We ran DFT-r2SCAN on WNi2Ir2 in C2/m and found that its ε′(633 nm) is 1.6 and its imaginary part of the dielectric function at 633 nm is 35.
When Ag2ZnTiTe4 in I-4 is calculated with BEEF-vdW, the lowest Γ-point phonon frequency excluding acoustic modes (imaginary reported as negative) is 28.58 1/cm.
We ran DFT-r2SCAN on the Pd5GeSb (10-10) surface in P63cm and found that its E_surf is 1.14 J m-2.
We ran DFT-r2SCAN on RbH2AsO3Se in Cm and found that its volume is 17.0 A^3/atom.
When GdAg2Zn3 in P6/mmm is calculated with DFT-r2SCAN, the reflectivity at 450 nm is 37 %, the reflectivity at 550 nm is 59 %, the reflectivity at 633 nm is 67 % and the reflectivity at 650 nm is 68 %.
We ran r²SCAN+rVV10 on Ba2YInS5 in Cmc21 and found that its r.m.s. amplitude of vibration of indium parallel to the a axis at 298 K is 0.095 angstrom, its rms vibrational amplitude of In in the b direction at 298 K is 0.129 angstrom, its square root of the c-axis mean-square displacement (MSD) of In at 298 K is 0.109 angstrom, its r.m.s. amplitude of vibration of sulfur parallel to the a axis at 298 K is 0.097 angstrom, its rms vibrational amplitude of S in the b direction at 298 K is 0.105 angstrom and its square root of the c-axis mean-square displacement (MSD) of S at 298 K is 0.104 angstrom.
When an oxygen vacancy in Sn3O4 (tritin tetraoxide) in P42/mbc (site 8g at 0.33 0.83 0.25) is calculated with DFT-HSE06, the (−2/−1) defect level above the top of the valence band is 2.25 eV and the (−2/−1) defect level below the bottom of the conduction band is 0.11 eV.
We ran DFT-r2SCAN on Lu5Ga3 in P63/mcm and found that its theoretical density is 9.44 g/cm³, its signed distance to the hull of all other phases (positive above) is 22 meV atom⁻¹, its E_coh is 4.32 eV per atom and its density of states at the Fermi level is 1.10 per eV per atom.
When CuAlTeS in Cc is calculated with DFT-r2SCAN, the ω_LO,max is 450 1/cm.
When HfMnAu4 in C2/m is calculated with DFT-r2SCAN, the C44 is 82.2 GPa, the C55 is 45.7 GPa, the C66 is 69.9 GPa, the C15 is 4.7 GPa, the C25 is -6.5 GPa and the C35 is 24.3 GPa.
We ran rVV10 on a freestanding sheet of Ta2CSb2 in R-3m (2 layers) (remark: doubtful) and found that its cleavage energy E_cl is 0.43 J m-2.
We ran r²SCAN with HSE06 band edges on La on a-HfO2 (remark: a learned potential made the glass; doubtful) and found that its φ_Bp is 4.65 eV.
When Ag4Sn2SeS3Te2 in P1 is calculated with SevenNet-0+D3(BJ) (machine-learned potential), the volume is 27.4 A^3/atom.
When migration of the nitrogen interstitial in rhombohedral lanthanum aluminium oxide (q=-1) is calculated with DFT-HSE06, the ΔE_m for 3D migration is 1.34 eV.
When La2NiO4 in I4/mmm (+2% biaxial strain in the (001) plane, other dimensions held) is calculated with MACE-MPA-0 (machine-learned potential), the total energy per atom referenced to zero strain is 10.14 meV atom⁻¹ and the mean biaxial stress (tension positive) is 5.646 GPa.
When Tl3CeRh2S6 in C2/m is calculated with DFT-r2SCAN, the heat of formation is -0.87 eV per atom.
When Bi2GeO5 in Cmc21 is calculated with r²SCAN shifted to the HSE06 gap, the lowest photon energy with direct absorption coefficient α_dir ≥ 1 μm⁻¹ is 3.92 eV, the calculated E_onset − E_g is 0.16 eV, the lowest photon energy with direct absorption coefficient α_dir ≥ 10 μm⁻¹ is 5.17 eV, the optical absorption coefficient for vertical transitions at a wavelength of 589 nm is 0.00 per μm and the theoretical maximum power conversion efficiency of a 0.5 μm thick solar cell from direct absorption is 0.1 %.
When KAg2ScCl6 in R3 is calculated with r²SCAN+rVV10, the average electron effective mass is 8.60 m0.
We ran DFT-r2SCAN on GaZrS in P4/nmm and found that its ρλ along the worst axis is 138 ×10⁻¹⁶ Ω m².
When Ba8In2Ga in P-1 is calculated with DFT-r2SCAN, the volume is 45.0 A^3/atom.
We ran DFT-r2SCAN on Sc6Al2O in Fm-3m and found that its lowest Γ-point phonon frequency excluding acoustic modes (imaginary reported as negative) is 103.3 1/cm.
We ran DFT-r2SCAN on Ho2Ni2In in Cmmm and found that its reflectivity at 450 nm is 49 %, its reflectivity at 550 nm is 52 %, its reflectivity at 633 nm is 59 % and its reflectivity at 650 nm is 59 %.
We ran r²SCAN+SOC on Cd2SnGeP4 in I-4 (remark: The undoped crystal's own electrons and holes change the coefficient by 10 μV/K or more up to 10¹⁸ per cm³ at 900 K, and the second set's often at heavier doping and lower temperature too. Those values hang on the gap, and on giving electrons and holes the same relaxation time. r2SCAN usually makes a gap too narrow. HSE06 gives these bands a gap of 1.44 eV) and found that its undoped conductivity σ along lattice vector a divided by scattering time τ at 600 K is 0.00017 ×10¹⁸ per Ω m s, its undoped conductivity σ along lattice vector a divided by scattering time τ at 900 K is 0.0093 ×10¹⁸ per Ω m s, its undoped electrical conductivity over relaxation time along the c axis at 600 K is 0.00019 ×10¹⁸ per Ω m s and its undoped electrical conductivity over relaxation time along the c axis at 900 K is 0.0099 ×10¹⁸ per Ω m s.
When HfGeSeTe3 in Cmc21 is calculated with rMGGAC, the calculated smallest valence-to-conduction band gap at the same k-point is 1.046 eV.
When KMoO2(AsO4) in Pnma (at 300 K) is calculated with DFT-r2SCAN, the lattice thermal conductivity κ_L in the a direction is 1.5 W m-1 K-1, the lattice thermal conductivity along the b axis is 2.5 W m-1 K-1 and the lattice thermal conductivity along the c axis is 1.0 W m-1 K-1.
When a tellurium vacancy in Cu2HgSnTe2Se2 in C2 (in the growth that favours it most) is calculated with r²SCAN+rVV10 with HSE06 band edges (remark: further charges may be stable), the formation energy at the VBM for charge state 0 is 1.27 eV.
When MgP4O11 (magnesium ultraphosphate) in P21/c is calculated with r²SCAN shifted to the HSE06 gap, the lowest photon energy with direct absorption coefficient α_dir ≥ 1 μm⁻¹ is 8.18 eV, the calculated E_onset − E_g is 0.88 eV, the lowest photon energy with direct absorption coefficient α_dir ≥ 10 μm⁻¹ is 9.34 eV, the optical absorption coefficient for vertical transitions at a wavelength of 589 nm is 0.00 per μm and the theoretical maximum power conversion efficiency of a 0.5 μm thick solar cell from direct absorption is 0.0 %.
We ran PBEsol+D3(BJ) on Na3PTe4 in Pmn21 and found that its direction-averaged hole mass m_h (harmonic mean) is 0.693 m0.
We ran DFT-HSE06 on indium incorporated on the hafnium sublattice next to silicon incorporated on the hafnium sublattice in m-hafnium(IV) oxide and found that its net magnetic moment of the defect with charge 0 is 1 μB and its net magnetic moment of the defect with charge -1 is 0 μB.
We ran r²SCAN+rVV10 on Cd(OH)Br (cadmium hydroxide bromide) in P63mc and found that its m* of holes parallel to the (001) plane is 1.8 m0 and its hole effective mass along c is 24 m0.
We ran HSE06 (on a learned potential's structures, which DFT didn't relax again where its forces were small, with any size correction from that potential's own relaxations, and in HSE06's lattice) on NiSb2O6 (nickel(II) antimonate) in P42/mnm (ion: Cu, by: interstitial, directions: 1) and found that its copper interstitial migration energy along the most favorable pathway (HSE06) is 1.25 eV.
We ran DFT-HSE06 on K5O2Br in Cmcm and found that its calculated energy gap is 2.05 eV.